Simulation summary

Within MS0, Pb2MnMoO6 in I4/m (remark: doubtful) is found to have an average DOS within approximately ±0.2 eV of the Fermi level of 0.282 states/eV per atom, a spin polarisation of the electronic states near the Fermi level of -80.16 % and a largest on-site spin moment of 3.571 Bohr magnetons.
Within r²SCAN+rVV10, ML MoS2 contacted by Sb(01-12) is found to have an unrelaxed work of separation W_sep of 0.357 J m-2, a vertical distance between the monolayer and the surface of 3.34 angstrom, a WF of the contact of 4.18 eV and a VL shift on addition of the two-dimensional layer of 0.359 eV.
a film of Nb2AlC(0001) [P63/mmc] on GaN(0001)A [P63mc], fit 2 was studied in r²SCAN+rVV10, where its shortest interatomic distance across the interface equals 2.07 angstrom and its interface dipole barrier equals -0.764 eV.
triclinic Cu2ZnSnS3Se in P1, no. 1 was studied in DFT-r2SCAN, where its lowest ω_opt(Γ) (< 0 if imaginary) equals 70.42 cm^-1.
Within AM05, tetragonal NbSn2 in I4/mmm, no. 139 (remark: doubtful: it includes the strain energy of another functional's geometry) is found to have a formation energy per atom of -0.1 eV per atom.
Within r²SCAN+U, rhombohedral Sc2VMoO6 in R3, no. 146 is found to have a maximum spin moment within an atomic sphere of 1.69 Bohr magnetons.
Within DFT-r2SCAN, orthorhombic YMg2GaGe2 in Pmc21, no. 26 is found to have a color coordinate L* of 80, a CIELAB a* of 0.00, a yellowness (b*) of -2 and a CIE 1976 a,b chroma of 2.
Sc3PtCu2 in P4/mmm was studied in MACE-MPA-0 (machine-learned potential), where its elastic tensor component C44 equals 49.65 GPa, its Poisson's ratio νH in the Hill approximation equals 0.297, its polycrystalline longitudinal sound velocity equals 4.616 km s⁻¹, its polycrystalline shear wave velocity equals 2.482 km s⁻¹ and its elastic-constant Debye temperature TD equals 317.9 K.
rhombohedral Pb3PuO6 in R-3, no. 148 was studied in r²SCAN+U, where its total spin moment M_spin with spin–orbit coupling (SOC) equals 1.91 μB per formula unit.
Within r²SCAN+rVV10 shifted to the HSE06 gap, InTeSe in P21/c is found to have a computed excess of the optical onset over the energy gap of 0.19 eV, a threshold energy for direct absorption of 10 per micrometer of 1.74 eV and a photovoltaic efficiency limit of a 0.5 μm film from direct optical transitions of 26.7 %.
Within DFT-r2SCAN, orthorhombic Na3O(OH) in Ima2, no. 46 is found to have a hole effective mass along [100] of 2.9 m₀ and a hole effective mass along [010] of 5.0 m₀.
Within r²SCAN+rVV10, Mg(AsF6)2 in P-1 (remark: without LO-TO splitting) is found to have a highest-frequency Γ mode without LO–TO splitting of 775 cm^-1.
triclinic C30H40FeN2S6 in P-1, no. 2 was studied in r²SCAN+rVV10 shifted to the HSE06 gap, where its computed excess of the optical onset over the energy gap equals 0.86 eV, its threshold energy for direct absorption of 10 per micrometer equals 2.76 eV, its linear absorption coefficient (direct transitions, 589 nm) equals 0.00 per μm and its photovoltaic efficiency limit of a 0.5 μm film from direct optical transitions equals 2.6 %.
monoclinic V2CrGa2 in C2/m, no. 12 was studied in DFT-r2SCAN, where its net magnetization equals 0.0 μB/atom.
LaIrB in Cmce was studied in DFT-r2SCAN, where its EFG tensor eigenvalue Vzz for La equals -6.48 ×10²¹ V/m², its asymmetry parameter η of the La EFG tensor equals 0.54, its magnitude of the La quadrupole coupling constant equals 32.3 MHz, its La NQR frequency ν_NQR (highest line) equals 6.71 MHz, its EFG tensor eigenvalue Vzz for B equals 1.93 ×10²¹ V/m² and its asymmetry parameter η of the B EFG tensor equals 0.95.
Within DFT-r2SCAN, L21 GdCu2In is found to have an imaginary part of the interband dielectric function at 0.5 eV of 28, an imaginary part of the interband dielectric function at 0.75 eV of 31, an imaginary part of the interband dielectric function at 1 eV of 28, an imaginary part of the interband dielectric function at 1.25 eV of 22, an imaginary part of the interband dielectric function at 1.5 eV of 22 and an imaginary part of the interband dielectric function at 2 eV of 21.
tetragonal Mn2FeCuN in P4/mmm, no. 123 was studied in DFT-r2SCAN, where its partial DOS of Mn 3d states at EF per eV and Mn atom equals 0.38, its partial DOS of Fe 3d states at EF per eV and Fe atom equals 0.98, its partial DOS of Cu 3d states at EF per eV and Cu atom equals 0.12 and its partial DOS of N 2p states at EF per eV and N atom equals 0.14.
orthorhombic Tm2FeC4 in Ibam, no. 72 was studied in DFT-r2SCAN, where its elastic constant C44 equals 59.4 GPa, its elastic constant C55 equals 79.3 GPa and its elastic constant C66 equals 46.9 GPa.
Within r²SCAN with HSE06 band edges, the point defect S_{Sb} in monoclinic sodium antimony disulfide in C2/c, no. 15 (defect formation energy minimized over growth conditions) (remark: further charges may be stable) is found to have an E_form at the VBM (q = +1) of 0.57 eV, an E_form at the VBM (q = 0) of 0.74 eV and an E_form at the VBM (q = -1) of 0.87 eV.
Within DFT-r2SCAN, tetragonal Sc5Pd4Ag in P4/mmm, no. 123 is found to have a wavelength of the reflectance dip of 440 nm and a reflectance at the dip of 22 %.
Within DFT-r2SCAN, triclinic BaTi2PdAs4 in P-1, no. 2 is found to have an atomic volume of 22 Å^3/atom.
Within r²SCAN+SOC, the (0001) facet of rhombohedral Pt3Te2 in R32, no. 155 (thickness t = 10.6 Å) is found to have a WF of 5.2 eV.
MnFe5Tl4 in P4/mmm was studied in DFT-PBEsol, where its atomic volume equals 16 Å^3/atom.
The point defect F_{O} in rhombohedral Ba2MgC6O6N6 in R-3, no. 148 was studied in r²SCAN with HSE06 band edges (remark: further charges may be stable), where its no-phonon line energy for hole trapping by the defect in charge state -1 equals 3.85 eV, its relaxation energy for hole capture in charge state -1 equals 2.18 eV, its mean phonon energy ħω for hole capture at q = -1 equals 83 meV, its classical hole capture barrier (q = -1) equals 0.32 eV, its vertical emission energy for radiative hole capture by the -1 state equals 1.67 eV and its photoluminescence linewidth at 300 K for recombination of a valence-band hole with the defect in charge state -1 equals 1.04 eV.